Simulation summary

r2SCAN meta-GGA run on Cu2 Ga1 In1 S4 in I-4, tetragonal, temp. 600 K finished: cubic forces at classical thermal displacements percent of harmonic = 30, four phonon percent of heat carrying phonons scattering = 25, tunnelling percent of conductivity = 6
r2SCAN meta-GGA run on B2 Ba2 Cd1 O6 in C2/m, monoclinic, temp. 600 K finished: cubic forces at classical thermal displacements percent of harmonic = 21, four phonon percent of heat carrying phonons scattering = 18, tunnelling percent of conductivity = 28